We ran GGA-PBEsol on RhCo4 [Immm] and found that its unit cell volume is 111.6 Å³ and its number of atoms in the cell is 10.
We ran PBE+D3(BJ) on Ga1 Sb1 Se2 Te1 [#160] and found that its unit cell volume (hexagonal axes, Z = 3) is 380.6 Å³.
We ran r2SCAN+rVV10 on Ba3 H2 O6 Si2 [#164] and found that its unit cell volume (Z = 1) is 208.4 Å³.
We ran r²SCAN on Ir2 Ra1 Si2 [#139] and found that its unit cell volume (Z = 2) is 216.8 Å³.